When Ca2AgCoN2 [Pmmm] is calculated with r2SCAN meta-GGA, the distance to the next valence band of its spin is 0.39 eV. When Na₃Bi₂NpTe₆ [C2/m] is calculated with r2SCAN+rVV10, the distance to the next valence band of its spin is 0.04 eV. When C₄H₈CrO₅ [C2/c] is calculated with r2SCAN+U+rVV10, the distance to the next valence band of its spin is 0.00 eV. When Mg₆CoVO₈ [P4/mmm] is calculated with r2SCAN+U, the distance to the next valence band of its spin is 0.07 eV. When CsNiThSe₃ [P1̄] is calculated with r2SCAN+rVV10, the distance to the next valence band of its spin is 0.04 eV. We ran r2SCAN+U on Ni₃VSb₂(PO₄)₆ [R3] and found that its distance to the next valence band of its spin is 0.27 eV. When Na₂Cu₂PaSe₄ [C2/m] is calculated with r2SCAN meta-GGA, the distance to the next valence band of its spin is 0.51 eV. When Mn₂PdO₆ [P3̄1m] is calculated with r2SCAN+U+rVV10, the distance to the next valence band of its spin is 0.19 eV. We ran r2SCAN+U on CaAcCr₂O₈ [I4̄m2] and found that its distance to the next valence band of its spin is 2.16 eV. We ran r2SCAN meta-GGA on NaMnSb [P4/nmm] and found that its distance to the next valence band of its spin is 0.00 eV. We ran r2SCAN+U on MnSb3(PO4)6 [P1] and found that its distance to the next valence band of its spin is 1.20 eV and its distance to the valence top of the other spin is 1.21 eV.